* orthorhombic Br3 Cd1 Tl1 in Pnma: HSEsol net moment per formula unit 0.00 μB